DFT results

Sr2RuSnO6 in I4/m by GGA-PBEsol → unit cell volume (20 atoms) 252.7 Å³, volume per atom 12.63 Å³
tetragonal Sn$_2$GeSi in P$\bar{4}$m2 by PET-OMAD-S (machine-learned potential) → unit cell volume 110.8 Å³, number of formula units Z 1, volume per atom 27.71 Å³
trigonal Ga$_3$SbN$_4$ in P3m1 by PET-MAD-S 1.6 (machine-learned potential) → unit cell volume 104.2 Å³, number of formula units Z 1
cubic FeCr$_2$O$_4$ in Fd$\bar{3}$m by r²SCAN → unit cell volume 581.9 Å³, number of atoms in the cell 56
rhombohedral Pb$_2$HfZrO$_6$ in R3 by GGA-PBEsol (remark: doubtful: the cell may not be fully relaxed) → unit cell volume (hexagonal axes) 494.2 Å³, number of formula units Z 3, volume per atom 16.47 Å³
Gd2NF3 in C2/m by r²SCAN → unit cell volume 346.3 Å³, number of atoms in the cell 24
manganite (HMnO$_2$) by CHGNet 0.3.0 (machine-learned potential) → unit cell volume (Z = 4) 143.5 Å³, volume per atom 8.968 Å³
MgCaS2 in R-3m by r²SCAN → unit cell volume (hexagonal axes) 243.0 Å³, number of formula units Z 3
tetragonal BeCu$_2$GeTe$_4$ in I$\bar{4}$ by GGA-PBEsol → unit cell volume 402.0 Å³, number of atoms in the cell 16, volume per atom 25.13 Å³
trigonal ScAl$_3$N$_4$ in P3m1 by PET-OMAD-S (machine-learned potential) → unit cell volume 90.83 Å³, number of formula units Z 1
hexagonal Li$_3$In in P6$_3$/mmc by GGA-PBE → unit cell volume (8 atoms) 151.0 Å³, volume per atom 18.88 Å³
tetragonal RbCdP in P4/nmm by r²SCAN → unit cell volume (Z = 2) 166.2 Å³
monoclinic Cs2RbInF4 in P2/m by HSE06 → unit cell volume 200.6 Å³, number of formula units Z 1
rhombohedral La$_8$PtSe$_4$S$_3$ in R$\bar{3}$m by r²SCAN+rVV10 → unit cell volume (hexagonal axes) 1302 Å³, number of atoms in the cell 48
wurtzite ZnS in P63mc by GGA-PBEsol → unit cell volume 77.00 Å³, number of atoms in the cell 4
1T-TaS$_2$ in P$\bar{3}$m1 by rev-vdW-DF2 → unit cell volume (Z = 1) 57.51 Å³, volume per atom 19.17 Å³
hexagonal Cs$_2$NaBi in P6$_3$/mmc by r²SCAN+rVV10 → unit cell volume 371.7 Å³, number of formula units Z 2
tetragonal La$_2$PdPtGa$_4$Al$_8$ in I4/mmm by r²SCAN → unit cell volume (Z = 2) 603.8 Å³
In4BAs3Sb2 in R3m by BEEF-vdW → unit cell volume (hexagonal axes) 878.4 Å³, number of formula units Z 3, volume per atom 29.28 Å³
tetragonal CdHgS$_2$ in P$\bar{4}$m2 by MACE-MPA-0 (machine-learned potential) → unit cell volume 106.8 Å³, number of formula units Z 1
SnSi3C2Ge2 in Pm by GFN1-xTB (tight binding) (remark: doubtful: it relaxed to a cell whose proportions differ from the given one's by over 8%) → unit cell volume (8 atoms) 127.5 Å³, volume per atom 15.94 Å³
cubic Cs$_3$PBr$_6$ in Fm$\bar{3}$m by SevenNet-0 (machine-learned potential) → unit cell volume (40 atoms) 1688 Å³
orthorhombic Ta$_2$WMo$_2$ in Fmmm by EAM (force field) → unit cell volume 329.3 Å³, number of atoms in the cell 20
Bi4SSeTe4 in Cm by SevenNet-0+D3(BJ) (machine-learned potential) → unit cell volume 626.2 Å³, number of formula units Z 2, volume per atom 31.31 Å³